Simulation summary

monoclinic C4H14O8P2Zn (C2/c) by r2SCAN+rVV10 => main component V_zz of the EFG tensor at Zn -1.75 ×10²¹ V/m², η_Q(Zn) 0.76, size of the Zn NMR quadrupolar coupling C_Q 5.18 MHz, maximum zinc nuclear quadrupole resonance (NQR) frequency 1.42 MHz, main component V_zz of the EFG tensor at P -4.23 ×10²¹ V/m², η_Q(P) 0.82
Sc2Ag4In (R-3m) by r2SCAN => main component V_zz of the EFG tensor at Sc 0.31 ×10²¹ V/m², η_Q(Sc) 0.00, size of the Sc NMR quadrupolar coupling C_Q 1.64 MHz, maximum scandium nuclear quadrupole resonance (NQR) frequency 0.351 MHz, main component V_zz of the EFG tensor at In 9.75 ×10²¹ V/m², η_Q(In) 0.00